- TaO in Pm3̄m, No. 221: r2SCAN crystallographic density Dx 13.17 g/cc, cohesive energy 7.56 eV per atom, total DOS at the Fermi energy 0.266 per eV per atom
- WNiSr₂O₆ in I4/m, No. 87: r²SCAN+U crystallographic density Dx 6.94 g/cc; vs lab value: WNiSr2O6 (tetragonal double perovskite, I4/m): density 6.97 g/cm³ (powder, nanostructure, 292 K, X-ray density, nanocrystalline, 49 nm crystallites, XRD Rietveld refinement)
- Al₃Pd₂La in P6/mmm, No. 191: r2SCAN crystallographic density Dx 6.44 g/cc, energy relative to competing phases -41 meV atom⁻¹, cohesive energy 4.70 eV per atom, total DOS at the Fermi energy 0.42 per eV per atom
- AgSbSeS in R3m, No. 160: r²SCAN+rVV10 crystallographic density Dx 5.35 g/cc
- Al₂Ga₂GeO₈ in C2/m, No. 12: r2SCAN crystallographic density Dx 4.91 g/cc, energy relative to competing phases 5 meV atom⁻¹, cohesive energy 5.53 eV per atom
- Cd₄AsSe₂I in Ama2, No. 40: HSE06 crystallographic density Dx 5.351 g/cc, average nearest-neighbor distance ⟨dNN⟩ 2.652 angstrom, length of lattice vector a 8.959 angstrom, cell length b 8.922 angstrom, cell length c 12.57 angstrom
- SnZrO₃ in R3̄c, No. 167: r2SCAN crystallographic density Dx 6.18 g/cc, cohesive energy 6.03 eV per atom
- PdFe₂ in P6₃/mmc, No. 194: r2SCAN crystallographic density Dx 9.27 g/cc, energy relative to competing phases 93 meV atom⁻¹, cohesive energy 4.46 eV per atom, total DOS at the Fermi energy 0.56 per eV per atom
- ordered HgS₀.₇₅Se₀.₂₅ in Pmm2, No. 25: r2SCAN crystallographic density Dx 7.548 g/cc, average nearest-neighbor distance ⟨dNN⟩ 2.579 angstrom, length of lattice vector a 4.234 angstrom, cell length b 8.479 angstrom, cell length c 5.990 angstrom, average nearest-neighbor distance at the 4-coordinate Hg site 2.595 angstrom
- W₂ZrO₈ in P3̄m1, No. 164: HSE06+D3 crystallographic density Dx 5.261 g/cc, average nearest-neighbor distance ⟨dNN⟩ 1.792 angstrom, average distance from W to its 4 nearest neighbors 1.775 angstrom; vs lab value: W2ZrO8 (P213): density 5.072 g/cm³
- 1T-TiSe2 in P-3m1: r²SCAN+rVV10 crystallographic density Dx 5.162 g/cc, average nearest-neighbor distance ⟨dNN⟩ 2.552 angstrom, length of lattice vector a 3.546 angstrom, cell length c 6.081 angstrom, shortest Ti nearest-neighbor distance 2.552 angstrom; vs lab value: density 5.26 g/cm³ (hexagonal), a = 3.54, c = 6.007 Å (hexagonal)
- brownmillerite Al₂Ca₂O₅: r2SCAN crystallographic density Dx 3.50 g/cc, energy relative to competing phases -1 meV atom⁻¹, cohesive energy 6.15 eV per atom; vs lab value: density 3.481 g/cm³ (X-ray density)